DFT results

formula	space group	method	result
In4HgAs4Se	R3m, #160	r2SCAN	unit cell volume (hexagonal axes, Z = 3) 861.3 Å³; volume per atom 28.71 Å³
ReVP2	P-3m1, #164	HSEsol	unit cell volume 51.79 Å³; number of formula units Z 1
Ni6Si2B	P-62m	PBEsol	unit cell volume 89.64 Å³; number of atoms in the cell 9
NiPtPdRu	Pmmm, #47	PBE	unit cell volume 55.71 Å³; number of formula units Z 1; volume per atom 13.93 Å³
Zn3AuSr4	Pmm2, #25	r2SCAN	unit cell volume 246.8 Å³; number of formula units Z 1
RbSbAsF7	P1, #1	r2SCAN+D3	unit cell volume 177.1 Å³; number of formula units Z 1
TlF	P-421m	r2SCAN+rVV10	unit cell volume 162.8 Å³; number of atoms in the cell 8; volume per atom 20.35 Å³
Cs2MoI2Cl4	I4/mmm	r2SCAN+U+rVV10	unit cell volume 614.3 Å³; number of atoms in the cell 18
VIBr	Pna2_1, #33	r2SCAN	unit cell volume (12 atoms) 339.5 Å³
InAgYNa	P4mm, #99	PBE	unit cell volume (Z = 1) 101.7 Å³
MgO2H2	P31m, #157	r2SCAN+D3	unit cell volume 113.7 Å³; number of formula units Z 3
Pd2PtNiSi4	Amm2	PBEsol	unit cell volume 214.6 Å³; number of formula units Z 2
CdHgTe2	R3m, #160	r2SCAN	unit cell volume (hexagonal axes) 424.4 Å³; number of formula units Z 3
Ni2Mn3Cr	Amm2, #38	PBEsol	unit cell volume 125.1 Å³; number of atoms in the cell 12
MnRu	Pm-3m	PET-OMat-S (machine-learned potential)	unit cell volume 26.82 Å³; number of formula units Z 1
PdPtSi2	P2_1/m, #11	PET-OMat-S (machine-learned potential)	unit cell volume 121.7 Å³; number of atoms in the cell 8
KF	Fm-3m, #225	PET-MAD-S 1.6+D3(BJ) (machine-learned potential)	unit cell volume (Z = 4) 148.0 Å³; volume per atom 18.50 Å³
Fe2Co2PtNi	P-3m1	PET-OMat-S (machine-learned potential)	unit cell volume 72.99 Å³; number of formula units Z 1; volume per atom 12.16 Å³
LaNiPt	P-6m2	r2SCAN	unit cell volume 63.42 Å³; number of atoms in the cell 3
MnI2	C2/m, #12	LDA	unit cell volume 185.3 Å³; number of atoms in the cell 6
zinc-blende GaAs	F-43m	PBE	unit cell volume (Z = 4) 191.9 Å³
HgCsBr3	Pm-3m, #221	PBE	unit cell volume 182.8 Å³; number of formula units Z 1
C6Al2Cl10N2Te4	P-1, #2	r2SCAN+rVV10	unit cell volume (Z = 1) 588.8 Å³
Ga3FeSr	Pm-3m, #221	r2SCAN	unit cell volume (5 atoms) 100.9 Å³